formula	space group	system	functional	remark	result	experiment
Ta3Fe8Pt	R3m	-	r2SCAN+SOC	-	orbital moments (spins along c, Pt) 0.084 μB; orbital moments (spins along a, Pt) 0.095 μB	-
delafossite ScCuO2	R-3m	(11-20) biaxial strain, ε = +0.5%	DFT (PBEsol)	-	energy relative to the unstrained cell 0.659 meV/atom; mean in-plane stress, positive in tension 1.679 GPa	-
Nb2Ga	P42/mnm	-	r2SCAN meta-GGA	-	mean Bader basin volume (Nb) 16.7 Å³; mean Bader basin volume (Ga) 17.0 Å³	-
Zr2Si (dizirconium silicide)	Pnma	(001) biaxial strain, ε = -1.2%	DFT-LDA	-	calculated band gap 0.0 eV	unstrained Zr2Si (tetragonal, I4/mcm): band gap = 0 eV (metallic, no gap)
V2Fe3Si	P63/mmc	-	r2SCAN meta-GGA	metallic, and in good metals electrons carry most of the heat	bulk over shear modulus 1.40; longitudinal sound speed 6.69 km/s; transverse sound speed 4.05 km/s; mean sound speed 4.47 km/s; Debye temperature 580 K; minimum lattice thermal conductivity 1.6 W/(m K)	-
MgAg2SnSe4	I-4	Pb-for-Sn substitution, site fraction 1/4	MACE-MPA-0 (machine-learned potential)	-	substitution energy 0.9 eV	-
RuCu3Co5	I-4m2	-	PET-OMat-S (machine-learned potential)	without LO-TO splitting	highest zone-center phonon 275 cm-1	-
TaMn2Pt9	P4/mmm	(112) surface plane	r2SCAN meta-GGA	-	surface energy 1.9 J/m2	-
In3Se2S	Immm	-	MS-B86bl	-	calculated band gap 0.0 eV	-
double perovskite Ba2ZnMoO6	-	Li-for-Zn substitution	r2SCAN with HSE06 band edges	-	unpaired electrons (charge +2) 1; unpaired electrons (charge +1) 0.00; unpaired electrons (charge -1) 0.00	-
ordered Cd0.5Zn0.5Te	P3m1	-	Stillinger-Weber (force field)	-	volume 31 Å³/atom	-
SrGe2P2	P42mc	Si-for-P substitution	r2SCAN with HSE06 band edges	-	emission width at 300 K (electron capture at charge 0) 0.27 eV	-
ordered Cd0.125Zn0.875Se	F-43m	Pr-for-Cd substitution	HSE06 hybrid DFT	further charges may be stable; 4f levels left out	transition level above valence band (+1/0) 2.19 eV; transition level below conduction band (+1/0) 0.02 eV	-
Rb2MoF6	P-3m1	-	r2SCAN+U	-	effective density of valence states at 300 K 1e+21 per cm³; distance to the next valence band of its spin 0.00 eV; distance to the valence top of the other spin 2.99 eV	-
NH4VP2O7	P21/c	-	r2SCAN+U	-	effective density of valence states at 300 K 1.3e+21 per cm³; distance to the next valence band of its spin 0.00 eV; distance to the valence top of the other spin 1.70 eV	-
PbO2	Pnma	-	r2SCAN+SOC	The undoped crystal's own electrons and holes change the coefficient by 10 μV/K or more up to 10²¹ per cm³ at 300 K, up to 10²¹ at 600 K and up to 10²¹ at 900 K, and the second set's often at heavier doping and lower temperature too. Those values, of which some even have their sign reversed, hang on the overlap, and on giving electrons and holes the same relaxation time. r2SCAN can close a real gap	undoped Seebeck coefficient (300 K) -36 μV/K; undoped Seebeck coefficient (600 K) -52 μV/K; undoped Seebeck coefficient (900 K) -59 μV/K	-
Cd3ZnSe4	P-43m	interstitial Cd, in the growth that favours it most	r2SCAN+rVV10 with HSE06 band edges	further charges may be stable	formation energy with Fermi level at valence band top (charge +1) 0.76 eV; formation energy with Fermi level at valence band top (charge 0) 2.34 eV	-
AuGa5Te8	P-42m	-	r2SCAN+rVV10 shifted to the HSE06 gap	-	refractive index at long wavelengths 3.26; electronic permittivity 10.6; refractive index at 589 nm 3.62; birefringence at long wavelengths 0.072; birefringence at 589 nm 0.528; onset of direct absorption at 1 per μm 1.13 eV	-
MgFe4(PO4)4	P-1	-	r2SCAN+U	-	elastic constant (C44) 23.7 GPa; elastic constant (C55) 31.5 GPa; elastic constant (C66) 17.7 GPa; elastic constant (C14) 11.2 GPa; elastic constant (C15) -9.2 GPa; elastic constant (C16) 1.8 GPa	-
Mg7Ag2	P-3m1	-	r2SCAN meta-GGA	-	width of hyperbolic range 0.00 eV; mean interband ε2 from 800 to 2500 nm 56	-
TiFeAl5	P4/mmm	-	r2SCAN meta-GGA	-	unscreened plasma energy of free electrons 3.43 eV; least unscreened plasma energy over polarisations 3.23 eV; lowest plasmon 17.03 eV; sunlight absorbed by an opaque piece 47 %; daylight through a 10 nm film 28 %; width of hyperbolic range 0.00 eV	-
ordered Hf0.25Zr0.75O2	P1	neutral vacancy on the O sublattice, 1a site (0.81, 0.75, 0.3), O-rich conditions	r2SCAN meta-GGA	-	formation energy 6.3 eV	-
NaCa3GeSe3	I-43m	-	r2SCAN meta-GGA	-	density 3.60 g/cm³; energy above competing phases 95 meV/atom; cohesive energy 4.05 eV/atom	-
h-boron nitride	-	W-for-B substitution	r2SCAN+rVV10 with HSE06 band edges	-	transition level above valence band (-1/-2) 5.42 eV; transition level below conduction band (-1/-2) 0.10 eV	-
HfSnBi	P4/nmm	-	r2SCAN+rVV10	-	wavelength (dip in reflectance) 740 nm; reflectance (dip in reflectance) 45 %	-
Cu2O(SeO4)	C2/m	-	HSE06 hybrid DFT	-	calculated least direct gap 3.32 eV	-
half-Heusler ThRhSb	-	-	r2SCAN meta-GGA	-	powder d 92.5 pm/V; largest d with pump and harmonic polarised alike 126 pm/V; refractive index 4.24; Miller ratio 0.019 pm/V	-
Cu3Au-type Pt3In	-	-	HISS	-	lowest optical phonon at the zone centre (negative if imaginary) 111.2 cm⁻¹	-
CaIrB	C2/m	Ta-for-Ca substitution, site fraction 1/12	r2SCAN meta-GGA	-	lattice constant a 6.581 Å; lattice constant b 8.824 Å; lattice constant c 7.177 Å; change in volume per atom -3.573 %	-
CsZnAs	C2/m	(010) surface plane, film thickness 6.3 Å	LDA+U	-	surface electron affinity 3.1 eV	-
L12 YPd3	-	(111) surface plane, film thickness 11.7 Å	DFT-LDA	-	work function 4.5 eV	-
LaRhGe2	Immm	-	r2SCAN meta-GGA	-	plasma frequency 2.80 eV; rms Fermi velocity 4.14 ×10⁵ m/s; resistivity times mean free path 28.0 ×10⁻¹⁶ Ω m²; lowest plasma frequency 1.50 eV; highest plasma frequency 4.28 eV; resistivity times mean free path along best axis 12.9 ×10⁻¹⁶ Ω m²	-